Simulation summary

[rVV10] paraelectric antimony sulfoiodide: unit cell volume = 373.0 Å³, number of atoms in the cell = 12, volume per atom = 31.08 Å³
[DFT-LDA] GaMn4C2As in P-6m2: conventional cell volume = 83.11 Å³, number of formula units Z = 1
[DFT-LDA] ordered In0.5Sc0.5N in P3m1: volume of the unit cell (4 atoms) = 57.86 Å³
[BEEF-vdW] zinc-blende ZnSe in F-43m: conventional cell volume (Z = 4) = 192.7 Å³
[PET-OMat-S (machine-learned potential)] MgCaAsI in Pmm2: conventional cell volume = 149.5 Å³, number of formula units Z = 1
[PBE+D3] GaAlPSb in R3m: unit cell volume (hexagonal axes, 12 atoms) = 301.6 Å³, volume per atom = 25.13 Å³
[r2SCAN meta-GGA] Cd4TeSe3 in Pmm2: volume of the unit cell = 242.3 Å³, number of formula units Z = 1
[DFT (PBEsol)] Mg3BeTe3S in Cm: unit-cell volume = 439.2 Å³, number of atoms in the cell = 16
[r2SCAN meta-GGA] TaGd3O7 in Pnma: unit cell volume = 603.2 Å³, number of atoms in the cell = 44
[r2SCAN meta-GGA] GaNi2Ca2Si3 in Amm2: unit cell volume (16 atoms) = 276.2 Å³
[r2SCAN+U] Mn2Rb3Cl4F3 in Imm2: volume of the conventional unit cell (24 atoms) = 558.5 Å³
[DFT-LDA] GaCoFe2 in F-43m: unit cell volume (Z = 4) = 172.8 Å³
[r2SCAN meta-GGA] Rb3Nb2V3O14 in P31m: cell volume = 369.8 Å³, number of atoms in the cell = 22
[r2SCAN meta-GGA] SnCN2 in P6_3/mmc: unit-cell volume (8 atoms) = 131.4 Å³, volume per atom = 16.43 Å³
[DFT-LDA] t-tellurium: unit-cell volume = 96.34 Å³, number of atoms in the cell = 3
[DFT (PBEsol)] Mo3AsP2 in P-62c: unit-cell volume (12 atoms) = 176.3 Å³
[PET-OMAD-S (machine-learned potential)] ramsdellite titanium dioxide: volume of the unit cell = 135.7 Å³, number of formula units Z = 4, volume per atom = 11.31 Å³
[r2SCAN meta-GGA] Zn2SiS4 in C2221: unit cell volume (28 atoms) = 584.6 Å³
[MACE-MPA-0 (machine-learned potential)] ordered Mg0.8Zn0.2Se in C2/m: unit cell volume (20 atoms) = 410.7 Å³
[r2SCAN+rVV10] Ti2CO2 in P-3m1: unit-cell volume (Z = 1) = 53.90 Å³, volume per atom = 10.78 Å³
[HSE06 hybrid DFT] Fr2MnI6 in Fm-3m: volume of the conventional unit cell = 1659 Å³, number of formula units Z = 4, volume per atom = 46.09 Å³
[MACE-MPA-0 (machine-learned potential)] Ti2BaN3 in Immm: volume of the unit cell (Z = 2) = 165.2 Å³, volume per atom = 13.77 Å³
[CHGNet 0.3.0 (machine-learned potential)] gallium arsenide (GaAs) in P4_2/mnm: unit cell volume (8 atoms) = 199.8 Å³, volume per atom = 24.97 Å³
[DFT (PBEsol)] Ni6Sc4SiGe in P-3m1: unit cell volume = 163.6 Å³, number of formula units Z = 1, volume per atom = 13.63 Å³
[DFT-LDA] Zn2La in P6/mmm: unit cell volume (Z = 1) = 62.04 Å³
[r2SCAN meta-GGA] Ni5B in Cmcm: volume of the conventional unit cell = 231.1 Å³, number of atoms in the cell = 24, volume per atom = 9.630 Å³
[HSE06 hybrid DFT] ZnRu4V3 in R-3m: unit cell volume (hexagonal axes, Z = 3) = 314.8 Å³, volume per atom = 13.12 Å³
[DFT (PBEsol)] HgSn4PbSe6 in P2/m: unit cell volume (12 atoms) = 313.0 Å³, volume per atom = 26.09 Å³
[r2SCAN-L] Ta3Pt4 in I4/mmm: volume of the unit cell (Z = 2) = 234.2 Å³, volume per atom = 16.73 Å³
[HSE06 hybrid DFT] RhBiF6 in R-3: cell volume V (hexagonal axes) = 389.4 Å³, number of atoms in the cell = 24, volume per atom = 16.23 Å³
[PET-OMat-S (machine-learned potential)] CuAuPS4 in I-4: unit-cell volume = 302.9 Å³, number of atoms in the cell = 14
[HSE06 hybrid DFT] InGa2AlSb4 in Amm2: unit cell volume = 488.3 Å³, number of formula units Z = 2